DFT results

[rSCAN] NiGe2 (nickel digermanide) (Fm-3m): unit cell volume (Z = 4) = 182.9 Å³
[r2SCAN+D3(BJ)-ATM] MgO2 (magnesium dioxide) (Pa-3): cell volume = 112.1 Å³, number of atoms in the cell = 12
[r²SCAN] HfPtPd2 (I4/mmm): cell volume V (8 atoms) = 128.0 Å³
[r²SCAN] ScZr4C3ON (R3m): cell volume (hexagonal axes, 30 atoms) = 377.4 Å³
[PET-OMat-S (machine-learned potential)] PbGe (F-43m): conventional cell volume = 268.2 Å³, number of atoms in the cell = 8
[r2SCAN+U+rVV10] KHgMnCl5 (C2/c): volume of the conventional unit cell = 881.9 Å³, number of formula units Z = 4
[r2SCAN+rVV10] Sc5Ga2Sb (I4/mcm): cell volume = 680.3 Å³, number of formula units Z = 4
[r²SCAN] VCrH4 (P4/mmm): unit cell volume = 38.58 Å³, number of formula units Z = 1, volume per atom = 6.430 Å³
[HSE06] K2AgRhH6 (P-3m1): conventional cell volume (Z = 1) = 154.6 Å³, volume per atom = 15.46 Å³
[PBE+D3(BJ)] InGa3P4 (R3m): unit-cell volume (hexagonal axes) = 520.4 Å³, number of formula units Z = 3, volume per atom = 21.69 Å³
[LDA] TaV2C2 (Immm): volume of the unit cell (Z = 2) = 110.2 Å³
[PET-MAD-S 1.6 (machine-learned potential)] Mg5Y (P4/mmm): conventional cell volume (6 atoms) = 146.1 Å³
[PBEsol] LaRu12 (I4/mmm): cell volume = 389.8 Å³, number of atoms in the cell = 26, volume per atom = 14.99 Å³
[PET-OMAD-S+D3(BJ) (machine-learned potential)] Sb2Se3 (diantimony triselenide) (Pnma): unit cell volume (Z = 4) = 491.5 Å³
[PBE+D3(BJ)] W2MoS3Se3 (Cm): unit cell volume (18 atoms) = 334.8 Å³
[PET-MAD-S 1.6 (machine-learned potential)] LuScSe2 (R3m): volume of the conventional unit cell (hexagonal axes, Z = 3) = 255.8 Å³
[r²SCAN] ordered Mg0.5Cd0.5S (P3m1): cell volume V = 96.14 Å³, number of atoms in the cell = 4, volume per atom = 24.04 Å³
[SevenNet-0 (machine-learned potential)] Cs6OI4 (R-3c): volume of the unit cell (hexagonal axes, Z = 6) = 3474 Å³
[PET-MAD-S 1.6 (machine-learned potential)] ZrS2 (P42/nmc): unit cell volume = 126.7 Å³, number of formula units Z = 2
[r²SCAN] LiMnAs (P4/nmm): unit cell volume = 104.3 Å³, number of formula units Z = 2
[HSE06] Tl2PbCl6 (P-3m1): unit cell volume = 295.9 Å³, number of formula units Z = 1
[r²SCAN] Zr5N6 (C2/m): conventional cell volume = 283.6 Å³, number of formula units Z = 2
[PET-MAD-S 1.6 (machine-learned potential)] LaYTl2Te3S (Pm): unit cell volume = 280.7 Å³, number of formula units Z = 1
[r²SCAN] Ti2Fe2CuSb2 (R3m): cell volume V (hexagonal axes) = 332.8 Å³, number of formula units Z = 3